| crystal | symmetry | functional | highest polar longitudinal frequency [cm-1] |
|---|---|---|---|
| SrSm2Al2O7 | I4/mmm | r2SCAN | 776 |